- C9H5ClN2OS (P-1): HSE06 computed energy gap 4.27 eV